First-principles data

formula  space group  system  functional  remark  result
delta-germanium disulphide  I4_1/acd, no. 142  gallium replacing germanium  DFT-HSE06  further charges may be stable  (0/+) donor level above the valence band 0.37 eV; (0/+) donor level below the conduction band 2.99 eV; (−/0) acceptor level above the valence band 0.67 eV; (−/0) acceptor level below the conduction band 2.69 eV
Na3AsS3  P213  Gd on Na's site, site 4a at 0.82 0.82 0.82  r2SCAN with HSE06 band edges  further charges may be stable; 4f levels left out  (0/+) donor level above the valence band 1.89 eV; (0/+) donor level below the conduction band 1.54 eV
titanium(IV) oxide-II  -  nitrogen replacing oxygen  DFT-HSE06  further charges may be stable  (+/3+) transition level above the valence band 1.80 eV; (+/3+) transition level below the conduction band 2.39 eV; (−/+) transition level above the valence band 1.99 eV; (−/+) transition level below the conduction band 2.21 eV
BaAgAs  P63/mmc  Sr on Ag's site  r2SCAN+rVV10 with HSE06 band edges  -  (0/+) donor level above the valence band 0.69 eV; (0/+) donor level below the conduction band 0.00 eV
RbLaW2O8  C2/m  Ba on Rb's site  DFT-HSE06  further charges may be stable  (0/+) donor level above the valence band 4.44 eV; (0/+) donor level below the conduction band 0.76 eV
Ba4SeS3  Cmmm, no. 65  promethium replacing barium, site 4g at 0.24 0 0  r2SCAN+rVV10 with HSE06 band edges  further charges may be stable; 4f levels left out  (0/+) donor level above the valence band 2.96 eV; (0/+) donor level below the conduction band 0.04 eV
As2Se2S  C2/m, no. 12  germanium replacing arsenic, site 4i at 0.11 0 0.42  DFT-HSE06  -  (−/+) transition level above the valence band 0.21 eV; (−/+) transition level below the conduction band 0.90 eV
Ba2LaSbO6  R-3, no. 148  yttrium replacing barium  DFT-HSE06  -  (−/+) transition level above the valence band 4.27 eV; (−/+) transition level below the conduction band 1.59 eV
SrBe3O4  P-62c, no. 190  hydrogen interstitial  DFT-HSE06  -  (−/+) transition level above the valence band 3.17 eV; (−/+) transition level below the conduction band 2.56 eV
hafnium(IV) oxide  Pca2_1, no. 29  defect pair of yttrium replacing hafnium and fluorine replacing oxygen  PBE0  -  (0/+) donor level above the valence band 0.81 eV
hafnium zirconate  Pc, no. 7  defect pair of titanium replacing hafnium and strontium replacing hafnium, an ordered alloy  DFT-HSE06  the host may rearrange around Sr_Hf–Ti_Hf(+1); a lower state of Sr_Hf–Ti_Hf(+1) may be missing; the host may rearrange around Sr_Hf–Ti_Hf(0)  (0/+) donor level above the valence band 0.67 eV; (0/+) donor level below the conduction band 4.91 eV
Mg3ZnO4  P4/mmm, no. 123  zinc monovacancy  r2SCAN with HSE06 band edges  further charges may be stable  (2−/−) double acceptor level above the valence band 1.00 eV; (2−/−) double acceptor level below the conduction band 3.52 eV
4H-SiC  P63mc  Mg on Si's site, site 2a at 0 0 0  DFT-HSE06  -  (0/+) donor level above the valence band 0.13 eV; (0/+) donor level below the conduction band 3.01 eV; (−/0) acceptor level above the valence band 0.70 eV; (−/0) acceptor level below the conduction band 2.45 eV; (2−/−) double acceptor level above the valence band 1.20 eV; (2−/−) double acceptor level below the conduction band 1.95 eV
GaPSeS3  P1, no. 1  fluorine replacing sulfur, site 1a at 0.59 0.66 0.74  DFT-HSE06  -  (−/+) transition level above the valence band 1.64 eV; (−/+) transition level below the conduction band 1.50 eV
YCuTeS  P21/c  S vacancy  DFT-HSE06  further charges may be stable  (0/2+) transition level above the valence band 0.55 eV; (0/2+) transition level below the conduction band 0.58 eV
Ba2InGaO5  Imma, no. 74  indium antisite on the barium site  DFT-HSE06  further charges may be stable  (−/+) transition level above the valence band 2.11 eV; (−/+) transition level below the conduction band 0.79 eV